Simulation summary

[r²SCAN] Hf₃Ta₂Al₃ in P6₃/mcm, No. 193, (101̄0) surface plane: E_surf = 2.2 J/m²
[r2SCAN+rVV10 with HSE06 band edges] AgMg₂GaTe₄ in I4̄2m, No. 121, Ag_Mg, under the most favorable growth conditions for the defect: defect formation energy at the valence band maximum (q = +2) = 1.22 eV, defect formation energy at the valence band maximum (q = +1) = 0.77 eV, defect formation energy at the valence band maximum (q = 0) = 0.65 eV, defect formation energy at the valence band maximum (q = -1) = 1.22 eV
[r2SCAN+rVV10] Ca4SnSe5 in C2/m: DOS effective mass m_d* of the conduction band = 0.77 m_0, effective density of states at the conduction band edge at 300 K = 1.7e+19 cm^-3, energy separation between the two lowest conduction bands = 0.42 eV, m_h = 1.9 m_0, effective hole mass for density of states calculations = 2.8 m_0, valence band effective density of states N_v at 300 K = 1.2e+20 cm^-3
[r²SCAN] W3MnB3 in Cmcm: magnetic moment per atom = 0.3 Bohr magnetons per atom